| crystal | symmetry | theory | result |
|---|---|---|---|
| PtNi2B3 | #12 | DFT-r2SCAN | conventional cell volume 232.1 Å³; number of atoms in the cell 24 |
| Ga2Au3CuCa4 | #8 | HSE12s | conventional cell volume (20 atoms) 461.8 Å³; volume per atom 23.09 Å³ |
| TaHf2TiSi4 | #47 | DFT-PBEsol | conventional cell volume (Z = 1) 127.0 Å³ |
| C7H13N3O5 | #4 | r²SCAN+rVV10 | conventional cell volume (Z = 2) 462.0 Å³; volume per atom 8.250 Å³ |